Calculated properties

## zirconium tantalum carbide (ZrTaC₂) in P4/mmm
GGA-PBEsol results
unit cell volume (Z = 1): 46.99 Å³
volume per atom: 11.75 Å³

## potassium barium gold antimonide (KBaAu₂Sb₂) in P-3m1
r²SCAN results
cell volume V (Z = 1): 191.6 Å³